First-principles data

HfTi2Ta3N6 (hafnium titanium tantalum nitride) (Pmm2) was studied in r2SCAN, where its cell volume V (Z = 1) equals 125.4 Å³.

the V-Ni-Be compound V2Ni3Be (P63/mmc) was studied in r2SCAN, where its cell volume V (12 atoms) equals 133.0 Å³.

LuZn11 (Pm-3m) was studied in r2SCAN, where its conventional cell volume (Z = 3) equals 551.2 Å³.

Ruddlesden-Popper Sr3Fe2O6 (I4/mmm) was studied in r²SCAN+rVV10 (remark: not the ground state), where its cell volume V equals 299.0 Å³ and its number of atoms in the cell equals 22.

Within PBE, GaAlAsSb (R3m) is found to have a conventional cell volume (hexagonal axes) of 320.7 Å³ and a number of formula units Z of 3.

Within LAK, the Au-Ag-In compound AuAg9In2 (Cmmm) is found to have a unit-cell volume of 481.2 Å³ and a number of formula units Z of 2.

Within PBE+D3(BJ), Ba2AgSb (barium silver antimonide) (Fm-3m) is found to have a unit cell volume (Z = 4) of 559.0 Å³ and a volume per atom of 34.94 Å³.

CaTaO3 (calcium tantalum oxide) (P4/mbm) was studied in r2SCAN, where its volume of the conventional unit cell (10 atoms) equals 123.0 Å³.